high quartz (SiO₂) | r²SCAN | electron DOS mass mde 0.53 m_0 | effective density of states at the conduction band edge at 300 K 9.6e+18 cm^-3 | ΔE to next CB 3.27 eV | effective hole mass 3.5 m_0 | hole DOS effective mass 9.0 m_0 | effective density of states at the valence band edge at 300 K 6.8e+20 cm^-3